First-principles data

With r²SCAN, we obtain for intermetallic RuIrPd (space group No. 156) a reflectivity at 450 nm of 73 %, a reflectivity at 550 nm of 74 %, a reflectivity at 633 nm of 77 % and a reflectivity at 650 nm of 77 %.
Calculations on barium lanthanum selenide (Ba4LaSe5) (space group No. 139) with r²SCAN+rVV10 yield a reflectivity at 450 nm of 18 %, a reflectivity at 550 nm of 13 %, a reflectivity at 633 nm of 11 % and a reflectivity at 650 nm of 10 %.
Calculations on intermetallic CuAg2ZnGa (space group No. 44) with r²SCAN yield a reflectivity at 450 nm of 64 %, a reflectivity at 550 nm of 64 %, a reflectivity at 633 nm of 72 % and a reflectivity at 650 nm of 73 %.
With r²SCAN, we obtain for intermetallic Y2CuAu3Ga4 (space group No. 115) a reflectivity at 450 nm of 44 %, a reflectivity at 550 nm of 52 %, a reflectivity at 633 nm of 61 % and a reflectivity at 650 nm of 63 %.
Calculations on barium palladium platinum antimonide (BaPdPtSb2) (space group No. 139) with r²SCAN+rVV10 yield a reflectivity at 450 nm of 43 %, a reflectivity at 550 nm of 47 %, a reflectivity at 633 nm of 44 % and a reflectivity at 650 nm of 44 %.
With r²SCAN, we obtain for L12 NbRh3 a reflectivity at 450 nm of 68 %, a reflectivity at 550 nm of 62 %, a reflectivity at 633 nm of 65 % and a reflectivity at 650 nm of 66 %.
With r²SCAN, we obtain for La4Al5Br2 (space group Cmmm) a reflectivity at 450 nm of 39 %, a reflectivity at 550 nm of 46 %, a reflectivity at 633 nm of 43 % and a reflectivity at 650 nm of 44 %.
Calculations on La2Pd4GeSb3 (space group No. 115) with r²SCAN yield a reflectivity at 450 nm of 43 %, a reflectivity at 550 nm of 48 %, a reflectivity at 633 nm of 48 % and a reflectivity at 650 nm of 47 %.
With r²SCAN, we obtain for intermetallic LaNi3Ga (space group No. 74) a reflectivity at 450 nm of 52 %, a reflectivity at 550 nm of 60 %, a reflectivity at 633 nm of 64 % and a reflectivity at 650 nm of 65 %.
With r²SCAN, we obtain for intermetallic Mg3Rh2In2 (space group No. 166) a reflectivity at 450 nm of 46 %, a reflectivity at 550 nm of 49 %, a reflectivity at 633 nm of 52 % and a reflectivity at 650 nm of 52 %.
With r²SCAN, we obtain for CaInGe (space group C2/m) a reflectivity at 450 nm of 58 %, a reflectivity at 550 nm of 57 %, a reflectivity at 633 nm of 59 % and a reflectivity at 650 nm of 58 %.
Calculations on intermetallic Ba2AgZn4Al3 (space group No. 115) with r²SCAN yield a reflectivity at 450 nm of 53 %, a reflectivity at 550 nm of 57 %, a reflectivity at 633 nm of 59 % and a reflectivity at 650 nm of 60 %.
With r²SCAN, we obtain for intermetallic Pd7Cu2 (space group No. 162) a reflectivity at 450 nm of 64 %, a reflectivity at 550 nm of 67 %, a reflectivity at 633 nm of 70 % and a reflectivity at 650 nm of 71 %.
With r²SCAN, we obtain for CsCl-type YAl a reflectivity at 450 nm of 58 %, a reflectivity at 550 nm of 63 %, a reflectivity at 633 nm of 62 % and a reflectivity at 650 nm of 62 %.
With r²SCAN+U+rVV10, we obtain for CuIBr (space group No. 14) a reflectivity at 450 nm of 28 %, a reflectivity at 550 nm of 32 %, a reflectivity at 633 nm of 33 % and a reflectivity at 650 nm of 33 %.
Calculations on barium lanthanum zinc silicide (BaLaZn2Si2) (space group No. 164) with r²SCAN yield a reflectivity at 450 nm of 40 %, a reflectivity at 550 nm of 39 %, a reflectivity at 633 nm of 48 % and a reflectivity at 650 nm of 49 %.
Calculations on Sc6As5Te (space group No. 12) with r²SCAN yield a reflectivity at 450 nm of 40 %, a reflectivity at 550 nm of 41 %, a reflectivity at 633 nm of 39 % and a reflectivity at 650 nm of 39 %.
With r²SCAN, we obtain for Y2PdCu3Al4 (space group P-4m2) a reflectivity at 450 nm of 41 %, a reflectivity at 550 nm of 54 %, a reflectivity at 633 nm of 68 % and a reflectivity at 650 nm of 69 %.
Calculations on intermetallic MnCuZn2 (space group No. 225) with r²SCAN yield a reflectivity at 450 nm of 30 %, a reflectivity at 550 nm of 53 %, a reflectivity at 633 nm of 71 % and a reflectivity at 650 nm of 72 %.
Calculations on intermetallic GdAu2Zn3 (space group No. 191) with r²SCAN yield a reflectivity at 450 nm of 44 %, a reflectivity at 550 nm of 53 %, a reflectivity at 633 nm of 62 % and a reflectivity at 650 nm of 63 %.
With r²SCAN+rVV10, we obtain for lanthanum yttrium bismuth telluride (LaYBiTe) (space group No. 160) a reflectivity at 450 nm of 36 %, a reflectivity at 550 nm of 33 %, a reflectivity at 633 nm of 29 % and a reflectivity at 650 nm of 28 %.
With r²SCAN, we obtain for intermetallic Ca3In11 (space group No. 71) a reflectivity at 450 nm of 72 %, a reflectivity at 550 nm of 71 %, a reflectivity at 633 nm of 68 % and a reflectivity at 650 nm of 68 %.
Calculations on SrSnN (space group P4/nmm) with r²SCAN yield a reflectivity at 450 nm of 34 %, a reflectivity at 550 nm of 49 %, a reflectivity at 633 nm of 62 % and a reflectivity at 650 nm of 63 %.
Calculations on intermetallic PdAg6Au2 (space group No. 12) with r²SCAN yield a reflectivity at 450 nm of 59 %, a reflectivity at 550 nm of 69 %, a reflectivity at 633 nm of 76 % and a reflectivity at 650 nm of 78 %.